Simulation summary

| Formula | Space group | Functional | D_calc [g/cm^3] | Energy relative to competing phases [meV per atom] | Crystal binding energy relative to isolated atoms [eV per atom] |
|---|---|---|---|---|---|
| Ba2MnCd2As2O2 | I4/mmm | r²SCAN | 6.46 | 32 | 3.82 |